Computed values

DFT (LDA) gives AlSc$_2$N$_3$ (C2/m) a unit cell volume (Z = 2) of 120.0 Å³.